compound	symmetry	method	result
CsCl-type GdCu	-	r²SCAN	unit cell volume 42.50 Å³; number of atoms in the cell 2
alpha-CsPbI3	Pm-3m	GGA-PBEsol	unit cell volume 244.8 Å³; number of atoms in the cell 5
Cs3MnCl7	P4/mbm	r²SCAN+U+rVV10	unit cell volume 678.7 Å³; number of formula units Z 2
Sr3MgO	Pm-3m	vdW-DF2	unit cell volume (Z = 1) 154.1 Å³; volume per atom 30.82 Å³